Calculations on a Se-site vacancy in ordered MoSe₁.₅S₀.₅ (P3m1, No. 156) (site 1a at 0 0 0.62, in the growth that favours it most) with r²SCAN+rVV10 with HSE06 band edges (remark: further charges may be stable) yield a formation energy E_f of the defect with charge 0 for a Fermi level at the top of the valence band of 1.78 eV, a formation energy E_f of the defect with charge -1 for a Fermi level at the top of the valence band of 2.85 eV and a formation energy E_f of the defect with charge -2 for a Fermi level at the top of the valence band of 4.34 eV. With r²SCAN with HSE06 band edges, we obtain for interstitial H in HfGeO4 (I41/a) (in the growth that favours it most) a formation energy E_f of the defect with charge +1 for a Fermi level at the top of the valence band of -1.65 eV, a formation energy E_f of the defect with charge 0 for a Fermi level at the top of the valence band of 3.53 eV and a formation energy E_f of the defect with charge -1 for a Fermi level at the top of the valence band of 7.04 eV. Calculations on F on Te's site in CuGa2AsTe2 (I-4m2) (in the growth that favours it most) with r²SCAN+rVV10 with HSE06 band edges yield a formation energy E_f of the defect with charge +1 for a Fermi level at the top of the valence band of 1.77 eV, a formation energy E_f of the defect with charge 0 for a Fermi level at the top of the valence band of 2.51 eV, a formation energy E_f of the defect with charge -1 for a Fermi level at the top of the valence band of 2.76 eV, a formation energy E_f of the defect with charge -2 for a Fermi level at the top of the valence band of 4.09 eV and a formation energy E_f of the defect with charge -3 for a Fermi level at the top of the valence band of 5.08 eV. With r²SCAN with HSE06 band edges, we obtain for Ni on Cd's site in CdO (Fm-3m) (in the growth that favours it most) a formation energy E_f of the defect with charge +1 for a Fermi level at the top of the valence band of -0.68 eV and a formation energy E_f of the defect with charge 0 for a Fermi level at the top of the valence band of 0.22 eV. Calculations on Br on Se's site in Ta2Pd3Se8 (Pbam) (site 4h at 0.07 0.38 0.5, in the growth that favours it most) with r²SCAN with HSE06 band edges yield a formation energy E_f of the defect with charge +1 for a Fermi level at the top of the valence band of -0.12 eV, a formation energy E_f of the defect with charge 0 for a Fermi level at the top of the valence band of 0.72 eV and a formation energy E_f of the defect with charge -1 for a Fermi level at the top of the valence band of 2.23 eV. Calculations on F on Se's site in Sb4(P2Se6)3 (P21/c) (site 4e at 0.16 0.65 0.11, in the growth that favours it most) with r²SCAN+rVV10 with HSE06 band edges yield a formation energy E_f of the defect with charge +1 for a Fermi level at the top of the valence band of -0.32 eV and a formation energy E_f of the defect with charge -1 for a Fermi level at the top of the valence band of 2.13 eV. Calculations on a Br substitutional on Se in K₂GeSe₃ (P1̄, No. 2) (site 2i at 0.37 0.81 0.92, in the growth that favours it most) with r²SCAN+rVV10 with HSE06 band edges yield a formation energy E_f of the defect with charge +1 for a Fermi level at the top of the valence band of -0.27 eV, a formation energy E_f of the defect with charge 0 for a Fermi level at the top of the valence band of 1.18 eV and a formation energy E_f of the defect with charge -1 for a Fermi level at the top of the valence band of 2.82 eV. Calculations on an Al substitutional on B in wurtzite BP (in the growth that favours it most) with r²SCAN with HSE06 band edges yield a formation energy E_f of the defect with charge 0 for a Fermi level at the top of the valence band of 2.69 eV. Calculations on an In-site vacancy in ordered CuInTe₀.₅S₁.₅ (C2, No. 5) (in the growth that favours it most) with r²SCAN with HSE06 band edges yield a formation energy E_f of the defect with charge +1 for a Fermi level at the top of the valence band of 2.74 eV and a formation energy E_f of the defect with charge -3 for a Fermi level at the top of the valence band of 4.32 eV. With r²SCAN with HSE06 band edges, we obtain for a Ti-site vacancy in Ba₄Ti₃O₁₀ (Fmm2, No. 42) (site 8c at 0 0.14 0.49, in the growth that favours it most) (remark: further charges may be stable) a formation energy E_f of the defect with charge -4 for a Fermi level at the top of the valence band of 9.87 eV. With r²SCAN with HSE06 band edges, we obtain for Mg on Li's site in LiH (Fm-3m) (in the growth that favours it most) (remark: further charges may be stable) a formation energy E_f of the defect with charge +1 for a Fermi level at the top of the valence band of -2.24 eV and a formation energy E_f of the defect with charge 0 for a Fermi level at the top of the valence band of 1.71 eV. Calculations on a Cl substitutional on O in m-ZrO₂ (site 4e at 0.43 0.17 0.66, in the growth that favours it most) with r²SCAN with HSE06 band edges yield a formation energy E_f of the defect with charge +1 for a Fermi level at the top of the valence band of -1.97 eV, a formation energy E_f of the defect with charge 0 for a Fermi level at the top of the valence band of 2.82 eV and a formation energy E_f of the defect with charge -1 for a Fermi level at the top of the valence band of 8.03 eV. With r²SCAN with HSE06 band edges, we obtain for a Ca substitutional on Na in Na₃As (P6₃/mmc, No. 194) (site 4f at 1/3 2/3 0.58, in the growth that favours it most) (remark: further charges may be stable) a formation energy E_f of the defect with charge +1 for a Fermi level at the top of the valence band of -0.74 eV and a formation energy E_f of the defect with charge 0 for a Fermi level at the top of the valence band of -0.01 eV. Calculations on N on Si's site in Tb2SiCl2 (P-3m1) (in the growth that favours it most) with r²SCAN+rVV10 with HSE06 band edges yield a formation energy E_f of the defect with charge +1 for a Fermi level at the top of the valence band of 0.94 eV and a formation energy E_f of the defect with charge 0 for a Fermi level at the top of the valence band of 1.12 eV. With r²SCAN with HSE06 band edges, we obtain for a La substitutional on Sr in SrZrO₃ (Pnma, No. 62) (in the growth that favours it most) (remark: further charges may be stable) a formation energy E_f of the defect with charge +1 for a Fermi level at the top of the valence band of -4.68 eV and a formation energy E_f of the defect with charge 0 for a Fermi level at the top of the valence band of 0.47 eV. With r²SCAN with HSE06 band edges, we obtain for an Al substitutional on Ge in CuGeAsS (R3m, No. 160) (in the growth that favours it most) a formation energy E_f of the defect with charge 0 for a Fermi level at the top of the valence band of 0.95 eV and a formation energy E_f of the defect with charge -1 for a Fermi level at the top of the valence band of 1.02 eV.